Calculated properties

With r2SCAN+rVV10, we obtain for glassy arsenic-selenium (46 at.% As and 54 at.% Se) (remark: a learned potential made the glass; this method failed its lab check; its conductivities tend to be low) a Allen-Feldman thermal conductivity (100 K) of 0.140 W/(m K), a Allen-Feldman thermal conductivity (150 K) of 0.150 W/(m K), a Allen-Feldman thermal conductivity (200 K) of 0.154 W/(m K), a Allen-Feldman thermal conductivity (250 K) of 0.156 W/(m K), a Allen-Feldman thermal conductivity (400 K) of 0.159 W/(m K) and a Allen-Feldman thermal conductivity (500 K) of 0.160 W/(m K).
Calculations on glassy Al$_{28.1}$Si$_{5.6}$Hf$_{3.6}$La$_{2.8}$O$_{50.3}$N$_{9.6}$ with r2SCAN+rVV10 (remark: a learned potential made the glass; this method failed its lab check; its conductivities tend to be low) yield a Allen-Feldman thermal conductivity (600 K) of 1.35 W/(m K).
With r2SCAN+rVV10, we obtain for glassy Nb$_{21.2}$Te$_{8.6}$O$_{70.2}$ (remark: a learned potential made the glass; this method failed its lab check; its conductivities tend to be low) a Allen-Feldman thermal conductivity (100 K) of 0.345 W/(m K), a Allen-Feldman thermal conductivity (150 K) of 0.467 W/(m K), a Allen-Feldman thermal conductivity (200 K) of 0.552 W/(m K), a Allen-Feldman thermal conductivity (250 K) of 0.613 W/(m K), a Allen-Feldman thermal conductivity (400 K) of 0.717 W/(m K) and a Allen-Feldman thermal conductivity (500 K) of 0.751 W/(m K).